formula & symmetry & case & functional & remark & result \\
\hline
β-aluminum titanate & - & hole carriers & HSE06+SOC & - & thermopower at 600 K for a doping level of 1e+18 cm⁻³ 624 uV/K; thermopower at 600 K for a doping level of 1e+19 cm⁻³ 427 uV/K; thermopower at 600 K for a doping level of 1e+20 cm⁻³ 239 uV/K; thermopower at 600 K for a doping level of 1e+21 cm⁻³ 115 uV/K \\
Hg3PCl3 & P-3m1 & - & r2SCAN+rVV10 & - & electric field gradient Vzz at P 3.17 ×10²¹ V/m²; quadrupole asymmetry parameter for phosphorus 0.00; electric field gradient Vzz at Cl -8.60 ×10²¹ V/m²; quadrupole asymmetry parameter for chlorine 0.88; modulus of the chlorine nuclear quadrupole coupling e²Qq/h 17.0 MHz; frequency of the uppermost Cl NQR line 9.53 MHz \\
Li8Cu & I4/mmm & +2% biaxial strain in the (100) plane, other dimensions held & DFT-r2SCAN & - & mean nearest-neighbour distance 2.773 Å; shortest Cu–X distance (X in the first shell) 2.806 Å \\
orthorhombic Ga14InMg & Amm2, no. 38 & - & DFT-r2SCAN & - & bulk resistivity times mean free path along the axis where the product is largest 12.7 ×10⁻¹⁶ Ω m² \\
wolframite-type scandium tantalate & P2/c, no. 13 & Sc vacancy, at the allowed chemical potentials that minimize its formation energy & r2SCAN with HSE06 band edges & further charges may be stable & formation energy at the VBM for charge state +2 3.28 eV; formation energy at the VBM for charge state +1 4.68 eV; formation energy at the VBM for charge state 0 6.43 eV; formation energy at the VBM for charge state -1 7.89 eV; formation energy at the VBM for charge state -3 10.63 eV \\
HZO (HfZrO4) & Pc, no. 7 & Y dopant on a Hf site adjacent to a La dopant on a Zr site, long-range-ordered alloy & PBE0 & - & pair binding energy for (La(Zr)–Y(Hf))^{0} formed from La(Zr)^{0} + Y(Hf)^{0} (energy released on pairing) 0.72 eV; pair binding energy for (La(Zr)–Y(Hf))^{-2} formed from La(Zr)^{-1} + Y(Hf)^{-1} (energy released on pairing) -0.10 eV \\
Nb7Ru6B8 & P6/m & - & DFT-r2SCAN & - & unscreened plasma frequency 2.46 eV; rms band velocity at the Fermi level 2.58 ×10⁵ m/s; product of resistivity and mean free path 24.2 ×10⁻¹⁶ Ω m²; smallest principal plasma frequency 1.70 eV; maximum Drude plasma frequency 3.51 eV; ρλ product along the best axis 12.9 ×10⁻¹⁶ Ω m² \\
tetragonal InZn2AgTe4 & I-42m, no. 121 & Sr dopant on an Ag site & r2SCAN+rVV10 with HSE06 band edges & - & (-1/+1) charge transition level above the VBM 1.32 eV; (-1/+1) charge transition level below the CBM 0.21 eV \\
tetragonal SnInRh2 & P4/mmm, no. 123 & - & DFT-r2SCAN & - & ΔEf -0.42 eV atom⁻¹ \\
trigonal Ga8P4As3Sb & P3m1, no. 156 & - & DFT-PBEsol & - & volume per atom 22.0 Å³/atom \\
alpha-zinc sulfate & - & interstitial Cu & r2SCAN with HSE06 band edges & further charges may be stable; By its imaginary polar vibration the perfect crystal would distort at 0 K, and these numbers are for the undistorted form & zero-phonon line (ZPL) for electron capture at q = +2 3.83 eV; relaxation energy E_rel (electron capture, initial charge +2) 1.49 eV; mean energy of the phonons coupled to electron capture by a center of charge +2 70 meV; classical CC-diagram barrier to nonradiative electron trapping by a defect of charge +2 0.92 eV; peak photon energy emitted if electron capture by the +2 charge state is radiative 2.34 eV; emission linewidth at 300 K for electron capture by the +2 charge state 0.81 eV \\
monoclinic NpPb2Li3S6 & C2/m, no. 12 & - & DFT-r2SCAN & - & electron effective mass along the a axis 8.1 m0; electron effective mass along b 37 m0 \\